Al3InAs4 [P-43m] / r²SCAN / cell volume (8 atoms): 193.1 Å³